With r2SCAN+U+rVV10, we obtain for AgMnSbO4F2 (P21/c) a cell volume V of 874.1 Å³ and a number of atoms in the cell of 72.

Calculations on Rb4IBr3F4 (Amm2) with r²SCAN yield a cell volume V (24 atoms) of 664.4 Å³.